Simulation summary

r2SCAN+U gives Ni₂MnPtO₈ [#10] (at T = 600 K) a median speed (heat carriers along the best direction) of 2.7 km/s and a median lifetime (heat carriers along the best direction) of 4.6 ps.

r2SCAN+rVV10 predicts that WSeS (tungsten sulfide selenide) [#187] (at T = 300 K) has a median speed (heat carriers along the best direction) of 2.3 km/s and a median lifetime (heat carriers along the best direction) of 65 ps.

r2SCAN+U+rVV10 predicts that Mn₅O₉F [#1] (at T = 300 K) has a median speed (heat carriers along the best direction) of 4.1 km/s and a median lifetime (heat carriers along the best direction) of 13 ps.

r2SCAN+rVV10 predicts that MoSeS (molybdenum sulfoselenide) [#164] (at T = 600 K) has a median speed (heat carriers along the worst direction) of 1.4 km/s and a median lifetime (heat carriers along the worst direction) of 35 ps.

r2SCAN meta-GGA predicts that BaCuV₂O₇ [#62] (at T = 600 K) has a median speed (heat carriers along the best direction) of 2.2 km/s and a median lifetime (heat carriers along the best direction) of 1.9 ps.

r2SCAN+rVV10 predicts that Ba₂CaGa₂As₄ [#12] (at T = 600 K) has a median speed (heat carriers along the worst direction) of 1.4 km/s and a median lifetime (heat carriers along the worst direction) of 6.5 ps.

r2SCAN+rVV10 predicts that tetradymite-type Sb2Te2Se [R-3m] (at 300 K) has a median speed (heat carriers along the worst direction) of 0.88 km/s and a median lifetime (heat carriers along the worst direction) of 67 ps.

r2SCAN meta-GGA gives BiSc₃S₆ [#11] (at T = 300 K) a median speed (heat carriers along the best direction) of 1.6 km/s and a median lifetime (heat carriers along the best direction) of 2.4 ps.

r2SCAN+rVV10 predicts that Rb2LuScS4 [P-3m1] (at 600 K) has a median speed (heat carriers along the best direction) of 1.6 km/s and a median lifetime (heat carriers along the best direction) of 4.8 ps.

r2SCAN meta-GGA predicts that La3AgSiS7 [P63] (at 600 K) has a median speed (heat carriers along the worst direction) of 1.8 km/s and a median lifetime (heat carriers along the worst direction) of 8.0 ps.

r2SCAN+rVV10 gives Al₃AsTe₃ [#8] (at T = 600 K) a median speed (heat carriers along the worst direction) of 1.2 km/s and a median lifetime (heat carriers along the worst direction) of 16 ps.

r2SCAN meta-GGA predicts that MgHgS2 [Pmc21] (at 300 K) has a median speed (heat carriers along the best direction) of 2.1 km/s and a median lifetime (heat carriers along the best direction) of 3.1 ps.

r2SCAN+rVV10 predicts that Ba₂ZrTe₂S₂ [#139] (at T = 600 K) has a median speed (heat carriers along the best direction) of 2.0 km/s and a median lifetime (heat carriers along the best direction) of 2.4 ps.

r2SCAN+rVV10 predicts that KNdS₂ [#166] (at T = 300 K) has a median speed (heat carriers along the best direction) of 1.8 km/s and a median lifetime (heat carriers along the best direction) of 9.0 ps.

r2SCAN+rVV10 gives MnPS3 [C2/m] (at 300 K) a median speed (heat carriers along the best direction) of 3.0 km/s and a median lifetime (heat carriers along the best direction) of 14 ps.

r2SCAN meta-GGA gives CsVP₂S₇ [#5] (at T = 300 K) a median speed (heat carriers along the best direction) of 1.2 km/s and a median lifetime (heat carriers along the best direction) of 1.5 ps.